Computed values

According to r2SCAN meta-GGA, Sc3AlO [Cmmm] has an average imaginary part of the interband relative permittivity (800–2500 nm) of 26.

According to r2SCAN meta-GGA, Ti5AuZn6 [Immm] has a number of electrons in occupied 3d states per Ti atom of 3.2, a DOS-weighted average of E − EF over occupied Ti 3d states of -1.44 eV, a number of electrons in occupied 5d states per Au atom of 9.7, a DOS-weighted average of E − EF over occupied Au 5d states of -5.19 eV, a number of electrons in occupied 3d states per Zn atom of 9.9 and a DOS-weighted average of E − EF over occupied Zn 3d states of -7.38 eV.

At the r2SCAN meta-GGA level, Ga2 Mg1 P4 Si1 [I-42m] shows a calculated minimum direct band gap of 1.83 eV.

According to r2SCAN meta-GGA, F10 Pb1 Ra4 [R-3m] has an E above hull of 11 meV/atom, an atomization energy per atom of 4.92 eV/atom, a crystal density of 6.92 g cm⁻³ and an energy of formation including the spin-orbit interaction of -3.730 eV/atom.

According to HSE06 hybrid DFT, Ga1 H1 S1 Si2 [R3m] has a calculated minimum direct band gap of 1.85 eV and a calculated Eg^SOC of 1.83 eV.

According to r2SCAN meta-GGA, Ca2 O4 Pd1 [Pbam] (temperature: 600 K) has a frequency at which the normalised accumulated lattice thermal conductivity reaches 50% of 100 cm⁻¹ and a frequency at which the normalised accumulated lattice thermal conductivity reaches 90% of 303 cm⁻¹.

According to DFT (PBEsol), Al4N3P [P3m1] (at 6 GPa) has a mean atomic volume of 12.0 Å³/atom.

According to HSE12, Al2 Ga2 N1 P3 [P3m1] has an average electron effective mass of 0.21 mₑ.

At the r2SCAN with spin–orbit coupling level, Cr1 N4 Y2 [P21/m] shows a ratio of electrical conductivity to relaxation time at 900 K without doping of 0.0013 ×10¹⁸ per Ω m s.

At the HSE06 with spin–orbit coupling level, Ba2BiInSe5 [Cmc21] shows a thermopower of the undoped material at 900 K assuming DOS-proportional scattering of -380 μV/K.

According to r2SCAN meta-GGA, Al4 Ho1 Ni1 [Cmcm] has a formation enthalpy of -0.59 eV/atom.

At the r2SCAN meta-GGA level, Al1 In2 Ti3 [P4/mmm] shows a Fermi-level density of states of 0.54 per eV per atom.

At the r2SCAN meta-GGA level, Ni2 P3 Pd4 [Amm2] shows a mean atomic volume of 13.2 Å³/atom.

According to r2SCAN meta-GGA, Fe11Si5 [I4/mmm] has a G-modulus of 113 GPa and a Young's modulus of 293 GPa.

At the r2SCAN+rVV10 level, TeAt3 [C2/m] shows a nearest-neighbour spacing d(Te–Te) of 2.83 Å, a minimum tellurium–astatine bond distance d_min of 2.94 Å and a nearest-neighbour spacing d(At–At) of 3.21 Å.

At the r2SCAN+rVV10 level, GaSiAsS [P3m1] shows an average partial charge on gallium by Bader partitioning of 0.93 e, an average partial charge on silicon by Bader partitioning of 0.88 e, an average partial charge on arsenic by Bader partitioning of -0.92 e and an average partial charge on sulfur by Bader partitioning of -0.89 e.

At the r2SCAN+U level, Co1 Nb2 O21 P6 [P21/c] shows an elastic modulus c44 of 36.9 GPa, an elastic modulus c55 of 43.5 GPa, an elastic modulus c66 of 48.0 GPa, an elastic modulus c15 of 22.1 GPa, an elastic modulus c25 of 9.1 GPa and an elastic modulus c35 of 22.8 GPa.

According to r2SCAN meta-GGA, O7 Sr2 V2 [P-1] (temperature: 300 K) has a size of cubic forces relative to harmonic forces in per cent for classical thermal motion of 15, a 4ph percentage of the scattering rate of heat-carrying modes of 16 and a coherence contribution to lattice thermal conductivity in percent of 21.

According to HSE06 hybrid DFT, Pd2PtSn [P4/mmm] (-4.5% biaxial strain in the (001) plane) has a calculated band-gap energy of 0.00 eV.

At the r2SCAN meta-GGA level, Cr1 Mg1 N2 [P63/mmc] (temperature: 600 K) shows a median mean free path (MFP) of heat-conducting phonons of 20 nm, a median group speed of heat-conducting phonon modes of 5.3 km s⁻¹ and a median lifetime of heat-carrying phonons of 3.7 ps.

At the r2SCAN meta-GGA level, Ag1 In4 Ni1 [P4/mbm] (superlattice period 2 + 2) shows a mean atomic volume of 20.4 Å³/atom.

At the r2SCAN+rVV10 with HSE06 band edges level, the v_Cu defect in Al2 Cu2 Se1 Te3 [C2] (defect formation energy minimized over growth conditions) shows a formation energy in the 0 charge state with the Fermi level at the valence band maximum of 0.70 eV and a formation energy in the -1 charge state with the Fermi level at the valence band maximum of 0.76 eV.

At the r2SCAN meta-GGA level, F12 Hg3 Na1 Rb4 [Im-3m] shows an average partial charge on rubidium by Bader partitioning of 0.92 e, an average partial charge on sodium by Bader partitioning of 0.91 e, an average partial charge on mercury by Bader partitioning of 1.40 e and an average partial charge on fluorine by Bader partitioning of -0.73 e.

According to r2SCAN meta-GGA, Ag1 As1 Lu2 Se2 [I-4m2] has a formation enthalpy of -1.19 eV/atom.